DFT results

Formula & Symmetry & experiment & Functional & Remark & Result \\
\hline
SrInSi & C2/m, monoclinic & - & r²SCAN & - & density 4.84 g/cm³ \\
FeSb$_3$O$_6$ & Cc, monoclinic & - & r2SCAN+U+rVV10 & - & density 5.59 g/cm³; energy above competing phases 51 meV/atom \\
La$_2$Al$_{17}$ & R-3m, rhombohedral & - & r²SCAN & - & density 3.50 g/cm³; energy above competing phases 23 meV/atom; cohesive energy 3.81 eV/atom; states at Fermi level 0.49 per eV per atom \\
RuO(NO$_3$)$_2$ & P-42$_1$m, tetragonal & - & r2SCAN+rVV10 & - & density 3.26 g/cm³; energy above competing phases 0 meV/atom; cohesive energy 4.14 eV/atom \\
Nb$_{36}$Ga$_{17}$C$_{18}$As & P-6m2, hexagonal & - & r²SCAN & - & density 7.70 g/cm³; energy above competing phases 5 meV/atom; cohesive energy 6.44 eV/atom; states at Fermi level 0.39 per eV per atom \\
WMo3N6 & P-31m & - & r²SCAN & - & density 8.21 g/cm³; energy above competing phases 389 meV/atom; cohesive energy 5.50 eV/atom; states at Fermi level 0.35 per eV per atom \\
amorphous (ZnO)$_{0.5}$(MgO)$_{0.29}$(GeO$_2$)$_{0.16}$(SnO$_2$)$_{0.05}$ & - & - & r2SCAN+rVV10 & a learned potential made the glass & density 4.707 g/cm³; Young's modulus 92.323 GPa; mean coordination of the cations 4.407; mean bond length 1.968 Å; formation energy -1.973 eV/atom \\
tantalum(III) nitride (TaN) & P6$_3$/mmc, hexagonal & TaN (hexagonal, P-62m): cohesive energy 7.8 eV per atom (atomization enthalpy at 298 K, thermochemical cycle); TaN (phase not stated): density 13.7 g/cm³ & r²SCAN & - & density 15.15 g/cm³; energy above competing phases 54 meV/atom; cohesive energy 7.68 eV/atom; states at Fermi level 0.07 per eV per atom \\
NaPd2Pt6Si6 & Cmm2 & - & r²SCAN & - & density 10.31 g/cm³; energy above competing phases 104 meV/atom; cohesive energy 5.39 eV/atom; states at Fermi level 0.27 per eV per atom \\
Y8Ge5Se & I-4 & - & r²SCAN & - & density 5.58 g/cm³; energy above competing phases 59 meV/atom; cohesive energy 5.03 eV/atom; states at Fermi level 0.58 per eV per atom \\
TbTaO₄ & No. 13 & - & HSE & - & density 9.04 g/cm³; energy above competing phases -63 meV/atom \\
amorphous (SiO$_2$)$_{0.78}$(La$_2$O$_3$)$_{0.22}$ & - & - & a learned potential & - & density 3.840 g/cm³; number density 67.133 atoms/nm³; mean coordination of the cations 5.105 \\
CsIrPtSiAs & C222$_1$, orthorhombic & - & r²SCAN & - & density 8.54 g/cm³; cohesive energy 4.74 eV/atom; states at Fermi level 0.283 per eV per atom \\
amorphous (Ga$_2$O$_3$)$_{0.378}$(In$_2$O$_3$)$_{0.303}$(SnO$_2$)$_{0.185}$(ZnO)$_{0.134}$ & - & - & r2SCAN+rVV10 & a learned potential made the glass & density 6.11 g/cm³ \\
Cu$_2$ZnSiTe$_4$ & I-4, tetragonal & Cu2ZnSiTe4 (tetragonal): density 5.795 g/cm³ (from X-ray cell) & r²SCAN & - & density 5.71 g/cm³; energy above competing phases 9 meV/atom; cohesive energy 3.11 eV/atom \\
Gd3TiO6 & Cmc21 & - & r2SCAN+U & - & density 7.27 g/cm³; energy above competing phases 78 meV/atom \\
amorphous Ge$_{21}$P$_9$Se$_{70}$ & - & - & r2SCAN+rVV10 & a learned potential made the glass & density 4.00 g/cm³ \\
amorphous SiO$_{1.607}$N$_{0.262}$ & - & - & r2SCAN+rVV10 & a learned potential made the glass; the cells have voids & density 2.37 g/cm³ \\
amorphous Ge13Se52Te35 & - & - & r2SCAN+rVV10 & a learned potential made the glass & density 4.796 g/cm³; Young's modulus 14.759 GPa; mean coordination 2.327; mean bond length 2.516 Å; formation energy -0.018 eV/atom \\
NbCo$_2$P$_3$ & P-6m2, hexagonal & - & r2SCAN+rVV10 & - & density 6.45 g/cm³; cohesive energy 5.24 eV/atom; states at Fermi level 0.56 per eV per atom \\
BiMoO$_4$ & Pnna, orthorhombic & - & r2SCAN+rVV10 & - & density 7.67 g/cm³; energy above competing phases 59 meV/atom; cohesive energy 5.16 eV/atom; states at Fermi level 0.23 per eV per atom \\
Y$_3$FeGe$_3$ & C2/m, monoclinic & - & r²SCAN & - & density 6.07 g/cm³; energy above competing phases 38 meV/atom; cohesive energy 4.89 eV/atom; states at Fermi level 0.42 per eV per atom \\
CrCo$_6$Ga$_5$ & Cmmm, orthorhombic & - & r²SCAN & - & density 8.96 g/cm³; energy above competing phases 20 meV/atom; cohesive energy 3.97 eV/atom; states at Fermi level 0.41 per eV per atom \\
LaBiRuO$_5$ & P2$_1$/c, monoclinic & - & r2SCAN+rVV10 & - & density 8.61 g/cm³; energy above competing phases 40 meV/atom; cohesive energy 5.52 eV/atom; states at Fermi level 0.19 per eV per atom \\
nitratine (nitrate of soda) & R-3c, rhombohedral & density 2.29 g/cm³ (nitratite), cohesive energy 1795.4 kJ/mol (298 K) & r2SCAN+rVV10 & - & density 2.38 g/cm³; energy above competing phases -255 meV/atom; cohesive energy 3.95 eV/atom \\
orthorhombic perovskite strontium zirconium oxide & Pnma, orthorhombic & density 5.48 g/cm³ & r²SCAN & - & density 5.43 g/cm³; energy above competing phases -38 meV/atom; cohesive energy 6.79 eV/atom \\
Y$_3$Au$_3$Bi$_4$ & I-43d, cubic & - & r²SCAN & - & density 10.87 g/cm³; energy above competing phases 4 meV/atom; cohesive energy 3.92 eV/atom \\
BiTiSiO$_5$ & C2/c, monoclinic & - & r2SCAN+U+rVV10 & - & density 6.28 g/cm³; energy above competing phases 109 meV/atom \\
iron trialuminide (FeAl$_3$) & P4$_2$/mnm, tetragonal & FeAl3 (C2/m): density 3.896 g/cm³ & r²SCAN & - & density 3.725 g/cm³; mean distance to the nearest neighbour 2.351 Å; lattice constant a 6.239 Å; lattice constant c 6.266 Å; mean distance from the Al site to its first shell of neighbours 2.398 Å \\
SrZn$_4$O$_5$ & P3m1, trigonal & - & r²SCAN & - & density 5.32 g/cm³; energy above competing phases 158 meV/atom; cohesive energy 3.92 eV/atom \\
La₂CuSiAs & No. 194 & - & r²SCAN & - & density 5.97 g/cm³; energy above competing phases 8 meV/atom; cohesive energy 4.99 eV/atom; states at Fermi level 0.30 per eV per atom \\
NaSbBrF$_3$ & R32, rhombohedral & - & r²SCAN & - & density 3.69 g/cm³; energy above competing phases 64 meV/atom; cohesive energy 3.48 eV/atom \\